{"formula": "In2SiS3", "sg": "P-1, no. 2", "case": "mobile holes (h⁺)", "xc": "HSE06 with spin–orbit coupling", "Seebeck coefficient at 600 K (doping 1e+18 per cm³) [μV/K]": 527, "Seebeck coefficient at 600 K (doping 1e+19 per cm³) [μV/K]": 330, "Seebeck coefficient at 600 K (doping 1e+20 per cm³) [μV/K]": 142, "Seebeck coefficient at 600 K (doping 1e+21 per cm³) [μV/K]": 34}
{"formula": "CaMnFeSi2", "sg": "I-4m2", "xc": "DFT-r2SCAN", "mean Bader basin volume (Ca) [Å³]": 12.7, "mean Bader basin volume (Mn) [Å³]": 13.6, "mean Bader basin volume (Fe) [Å³]": 14.5, "mean Bader basin volume (Si) [Å³]": 20.5}
{"formula": "Al2InFe", "sg": "I4/mmm, no. 139", "xc": "SevenNet-0 (machine-learned potential)", "bulk modulus [GPa]": 81}
{"formula": "Co4Fe2MnNb", "sg": "I4/mmm, no. 139", "xc": "DFT-r2SCAN", "computed band gap [eV]": 0.00}